DFT results

According to r²SCAN+U+rVV10, NaMnI3 (space group P21/m, No. 11) has an energy above hull of 40 meV/atom, a density of 4.49 g/cm³ and a formation energy with spin-orbit coupling of -1.041 eV/atom.
According to r²SCAN+U, DyCrO4 (space group I4122) (remark: 4f levels left out) has an energy above hull of 0.0 meV/atom, a density of 5.88 g/cm³ and a net moment without 4f moments of 1 μB per formula unit.
According to DFT-r2SCAN, VNi14Si (space group P4/mmm) has an energy above hull of 33 meV/atom, a cohesive energy of 4.79 eV/atom and a density of 8.83 g/cm³.
According to DFT-r2SCAN, MgGaAlO4 (space group P4122, No. 91) has an energy above hull of 55 meV/atom, a cohesive energy of 5.57 eV/atom and a density of 4.52 g/cm³.
According to DFT-r2SCAN, Tl2BeF4 (space group Pnma, No. 62) has an energy above hull of 0.0 meV/atom, a cohesive energy of 4.28 eV/atom, a density of 7.16 g/cm³ and a formation energy with spin-orbit coupling of -2.582 eV/atom.
At the r²SCAN+rVV10 level, Li2SrSnBr6 (space group C2/c, No. 15) shows an energy above hull of 57 meV/atom, a cohesive energy of 3.37 eV/atom, a density of 3.69 g/cm³ and a formation energy with spin-orbit coupling of -1.612 eV/atom.
According to DFT-r2SCAN, Ca4MgSi2N6 (space group Fddd, No. 70) has an energy above hull of 0.0 meV/atom, a cohesive energy of 5.03 eV/atom and a density of 3.08 g/cm³.
At the DFT-r2SCAN level, CuOsF6 (space group R-3, No. 148) shows an energy above hull of 9 meV/atom, a cohesive energy of 4.03 eV/atom, a density of 6.01 g/cm³ and a formation energy with spin-orbit coupling of -1.879 eV/atom.
At the DFT-r2SCAN level, SnGe2O4 (space group P42/mbc, No. 135) shows an energy above hull of 142 meV/atom, a cohesive energy of 4.64 eV/atom, a density of 5.16 g/cm³ and a formation energy with spin-orbit coupling of -1.433 eV/atom.
According to DFT-r2SCAN, Ba2Ga2O5 (space group Imma, No. 74) has an energy above hull of 100 meV/atom, a cohesive energy of 5.13 eV/atom and a density of 6.31 g/cm³.
At the r²SCAN+U level, La2CuRuO6 (space group P-1, No. 2) shows an energy above hull of 34 meV/atom and a density of 7.15 g/cm³.
According to r²SCAN+rVV10, C3BiH9 (space group P-1, No. 2) has an energy above hull of 170 meV/atom, a cohesive energy of 3.64 eV/atom, a density of 3.13 g/cm³ and a formation energy with spin-orbit coupling of -0.038 eV/atom.